DFT results

When a neutral titanium vacancy in Ge<sub>5</sub>Ti<sub>6</sub> in No. 72 (8g (0, 0.31, 0.25), titanium-rich growth) is calculated with r2SCAN meta-GGA, the unrelaxed formation energy is 2.36 eV. We ran r2SCAN meta-GGA on PtRh<sub>7</sub>Ru<sub>4</sub> in No. 2 and found that its states at Fermi level with spin-orbit coupling is 1.14 per eV per atom and its cohesive energy with spin-orbit coupling is 5.51 eV/atom. We ran DFT (PBEsol) on Ti3WNi2 in P4/mmm (remark: without LO-TO splitting) and found that its highest zone-center phonon is 293 cm⁻¹. We ran r2SCAN+rVV10 on AsCdK in No. 129 and found that its distance to the next valence band is 0.00 eV. We ran r2SCAN meta-GGA on PdZn<sub>5</sub> in No. 189 and found that its shear modulus is 45.8 GPa, its Young's modulus is 122 GPa, its Poisson ratio is 0.33, its density is 8.62 g/cm³, its hydrostatic bulk modulus is 117 GPa and its universal anisotropy index is 0.20. We ran r2SCAN+U on BaF<sub>8</sub>PuRb<sub>2</sub> in No. 119 and found that its energy above hull is 7 meV/atom and its density is 5.22 g/cm³. We ran DFT (PBEsol) on BaSiTe<sub>3</sub> in No. 2 (remark: without LO-TO splitting) and found that its highest zone-center phonon is 377 cm⁻¹. We ran r2SCAN+rVV10 on Y3Ag3Sb4 in I-43d and found that its magnetic moment is 0.00 μB per atom. We ran HSE06 hybrid DFT on ZnCd3STe3 in P3m1 and found that its volume is 31.3 Å³ per atom. We ran HSE06 hybrid DFT on FeSb2O6 in P42/mnm and found that its sizes of the largest moments within atomic spheres (Fe) is 3.48 μB. We ran r2SCAN with HSE06 band edges on an oxygen vacancy in Bi<sub>2</sub>MgO<sub>4</sub> in No. 12 (4i site at (0.38, 0, 0.55)) (remark: further charges may be stable) and found that its transition level above valence band (+2/0) is 2.52 eV and its transition level below conduction band (+2/0) is 0.71 eV. We ran r2SCAN+rVV10 on KNaCe2S4 in Imma and found that its energy above hull is 19 meV/atom, its cohesive energy is 4.97 eV/atom and its density is 3.71 g/cm³. We ran r2SCAN meta-GGA on AgZn5Al2 in Pbam and found that its electrons per atom (filled shells, Ag 4d) is 9.8, its band centre from the Fermi level (filled shells, Ag 4d) is -5.84 eV, its electrons per atom (filled shells, Zn 3d) is 10, its band centre from the Fermi level (filled shells, Zn 3d) is -7.93 eV, its electrons per atom (filled shells, Al 3p) is 3.2 and its band centre from the Fermi level (filled shells, Al 3p) is -4.08 eV. When Cd<sub>2</sub>SSe<sub>2</sub>Zn in No. 36 is calculated with r2SCAN+rVV10 shifted to the HSE06 gap, the refractive index at long wavelengths is 2.42, the electronic permittivity is 5.84, the refractive index at 589 nm is 2.69, the birefringence at long wavelengths is 0.016, the birefringence at 589 nm is 0.050 and the onset of direct absorption at 1 per μm is 2.09 eV. We ran r2SCAN+rVV10 on C<sub>7</sub>H<sub>6</sub>AgF<sub>3</sub>N<sub>4</sub>O<sub>3</sub>S in No. 4 and found that its mean Bader basin volume (F) is 15.1 Å³. When AsB<sub>2</sub>Ta<sub>3</sub> in No. 194 is calculated with r2SCAN meta-GGA, the reflectance (450 nm) is 49 %, the reflectance (550 nm) is 49 %, the reflectance (633 nm) is 52 % and the reflectance (650 nm) is 52 %. When In4Ga3P5Sb2 in R3m is calculated with WC, the density of states within about 0.4 eV of the Fermi level is 0.408 states/eV per atom. We ran r2SCAN meta-GGA on ScCuGa5 in P4/mmm and found that its resistivity times mean free path along worst axis is 13.6 ×10⁻¹⁶ Ω m². We ran r2SCAN with HSE06's shift on non-crystalline 62.1SiO<sub>2</sub>–22.8B<sub>2</sub>O<sub>3</sub>–15.2Al<sub>2</sub>O<sub>3</sub> (mol%) (remark: a learned potential made the glass) and found that its calculated Tauc gap is 7.097 eV and its refractive index at 633 nm is 1.503. When FrLi3S2 in P-3m1 is calculated with HSE06 hybrid DFT, the calculated band gap is 3.52 eV. When CoNi<sub>2</sub>Sn<sub>4</sub> in No. 12 is calculated with r2SCAN meta-GGA, the volume is 17.6 Å³ per atom. We ran r2SCAN meta-GGA on CuSrZn<sub>3</sub> in No. 63 and found that its plasma frequency is 5.07 eV, its rms Fermi velocity is 6.19 ×10⁵ m/s, its resistivity times mean free path is 13.3 ×10⁻¹⁶ Ω m², its lowest plasma frequency is 4.42 eV, its highest plasma frequency is 5.51 eV and its resistivity times mean free path along best axis is 11.5 ×10⁻¹⁶ Ω m². We ran r2SCAN meta-GGA on LiNdTiO4 in P4/nmm (at 600 K) and found that its lattice thermal conductivity (a) is 3.7 W/(m K), its lattice thermal conductivity (b) is 3.7 W/(m K) and its lattice thermal conductivity (c) is 2.6 W/(m K). When Fe<sub>2</sub>Ni in No. 71 is calculated with r2SCAN meta-GGA, the resistivity times mean free path along worst axis is 9.75 ×10⁻¹⁶ Ω m² and the spin polarisation of current is 65 %.